{"formula": "CuCo5O8", "sg": "R-3m", "xc": "r2SCAN+U shifted to the HSE06 gap", "n(0)": 2.55, "electronic contribution to the dielectric constant": 6.53, "index of refraction n for 589 nm light": 3.02, "double refraction at long wavelengths": 0.035, "Δn at 589 nm": 0.118, "direct absorption onset at α = 1 μm⁻¹ [eV]": 2.18}
{"formula": "C16H20N8O8Zn", "sg": "P-1", "xc": "r2SCAN+rVV10 shifted to the HSE06 gap", "n(0)": 1.78, "electronic contribution to the dielectric constant": 3.18, "index of refraction n for 589 nm light": 1.85, "double refraction at long wavelengths": 0.497, "Δn at 589 nm": 0.592, "Vd": 16}
{"formula": "AsO₃Y", "sg": "#160", "xc": "r2SCAN shifted to the HSE06 gap", "n(0)": 1.81, "electronic contribution to the dielectric constant": 3.26, "index of refraction n for 589 nm light": 1.84, "double refraction at long wavelengths": 0.061, "Δn at 589 nm": 0.068, "Vd": 36}
{"formula": "CaHfO3", "sg": "I4/mcm", "xc": "r2SCAN shifted to the HSE06 gap", "n(0)": 1.96, "electronic contribution to the dielectric constant": 3.83, "index of refraction n for 589 nm light": 1.99, "double refraction at long wavelengths": 0.032, "Δn at 589 nm": 0.033, "Vd": 43}
{"formula": "CaILaO₂", "sg": "#11", "xc": "r2SCAN+rVV10 shifted to the HSE06 gap", "n(0)": 1.95, "electronic contribution to the dielectric constant": 3.82, "index of refraction n for 589 nm light": 2.00, "double refraction at long wavelengths": 0.067, "Δn at 589 nm": 0.073, "Vd": 29}
{"formula": "ordered Sr₂CuW₀.₅Mo₀.₅O₆", "sg": "#83", "xc": "r2SCAN shifted to the HSE06 gap", "n(0)": 2.18, "electronic contribution to the dielectric constant": 4.74, "index of refraction n for 589 nm light": 2.26, "double refraction at long wavelengths": 0.186, "Δn at 589 nm": 0.239, "Vd": 19}
{"formula": "yttrium silver fluoride (YAgF₄)", "sg": "#141", "xc": "r2SCAN shifted to the HSE06 gap", "n(0)": 1.58, "electronic contribution to the dielectric constant": 2.49, "index of refraction n for 589 nm light": 1.59, "double refraction at long wavelengths": 0.001, "Δn at 589 nm": 0.001, "Vd": 74}
{"formula": "scandium vanadium oxide (ScVO₄)", "sg": "#12", "xc": "r2SCAN shifted to the HSE06 gap", "n(0)": 2.18, "electronic contribution to the dielectric constant": 4.75, "index of refraction n for 589 nm light": 2.28, "double refraction at long wavelengths": 0.158, "Δn at 589 nm": 0.211, "Vd": 16}